First-principles data

| Crystal | Space group | Theory | Result |
|---|---|---|---|
| MgRh₂Se₄ | Fd3̄m, #227 | DFT (r2SCAN) | electron Frohlich coupling 0.080; electron polaron binding 2.5 meV; electron polaron mass 0.32 m_e; hole Frohlich coupling 0.180; hole polaron binding 5.6 meV; hole polaron mass 1.4 m_e |
| CdUO4 | Cmmm | DFT (r2SCAN) | electron Frohlich coupling 6.58; hole Frohlich coupling 4.10; hole polaron binding 270 meV; hole polaron mass 10 m_e; mean longitudinal polar phonon 63 meV |
| Pb₂Pd(SeO₃)₂Cl₂ | P2₁/c, #14 | DFT (r2SCAN) | electron Frohlich coupling 4.43; electron polaron binding 131 meV; electron polaron mass 4.4 m_e; hole Frohlich coupling 4.48; hole polaron binding 133 meV; hole polaron mass 4.6 m_e |
| Na2WO2F4 | Pbcn | DFT (r2SCAN) | electron Frohlich coupling 21.4; hole Frohlich coupling 22.4; mean longitudinal polar phonon 43 meV |